We ran r²SCAN+rVV10 on monoclinic Sc3AsSe6 (space group C2/m, no. 12) and found that its volume of the unit cell (Z = 4) is 978.4 Å³.
When rhombohedral SrMo6S8 (space group R-3, no. 148) is calculated with r2SCAN meta-GGA, the cell volume V (hexagonal axes, 45 atoms) is 873.5 Å³ and the volume per atom is 19.41 Å³.